Computed values

ZrCoGa5 (P4/mmm, tetragonal) / PET-OMat-S (machine-learned potential) / volume 16.4 Å3/atom
La2InSi2 (Immm, orthorhombic) / DFT-PBEsol / wavenumber of the lowest-lying optical phonon at the Brillouin zone centre (negative if imaginary) 93.41 cm-1 / electron-phonon coupling strength λ 0.414 / electronic mean free path ℓ at 300 K 5.331 nm